{"compound": "β-LiAlO2", "method": "HSE06", "cell volume V (Z = 4) [Å³]": 161.1, "volume per atom [Å³]": 10.07}
{"compound": "Sc2ZrO5", "space_group": "Cmc21", "method": "rigid-ion Morse (force field)", "conventional cell volume [Å³]": 437.9, "number of formula units Z": 4}
{"compound": "Hf2VS4Se2", "space_group": "C2/m", "method": "r2SCAN+D3(BJ)", "unit-cell volume (Z = 2) [Å³]": 391.8}
{"compound": "Ba2BiAlO6", "space_group": "Fm-3m", "method": "r2SCAN", "unit cell volume (Z = 4) [Å³]": 536.8, "volume per atom [Å³]": 13.42}
{"compound": "SnTiF6", "space_group": "Fm-3m", "method": "HSE06", "cell volume V [Å³]": 624.7, "number of atoms in the cell": 32}
{"compound": "PdNi3", "space_group": "Pmmn", "method": "PET-OMat-S (machine-learned potential)", "cell volume V [Å³]": 96.20, "number of atoms in the cell": 8, "volume per atom [Å³]": 12.02}
{"compound": "CaNiIn4", "space_group": "Cmcm", "method": "r2SCAN+rVV10", "unit-cell volume [Å³]": 527.8, "number of atoms in the cell": 24}
{"compound": "D022-TiGa3", "method": "LDA", "unit cell volume [Å³]": 117.9, "number of formula units Z": 2, "volume per atom [Å³]": 14.74}
{"compound": "BaPbI", "space_group": "R-3m", "method": "r2SCAN+rVV10", "unit-cell volume (hexagonal axes, Z = 6) [Å³]": 781.2}
{"compound": "CdSiO3", "space_group": "R32", "method": "SevenNet-l3i5 (machine-learned potential)", "volume of the unit cell (hexagonal axes, Z = 6) [Å³]": 316.3}
{"compound": "SnSi3Ge4", "space_group": "Pmm2", "method": "PBEsol", "volume of the conventional unit cell [Å³]": 182.6, "number of formula units Z": 1, "volume per atom [Å³]": 22.83}
{"compound": "Mg3TaPd4", "space_group": "P4/mmm", "method": "r2SCAN", "unit cell volume (8 atoms) [Å³]": 125.7, "volume per atom [Å³]": 15.72}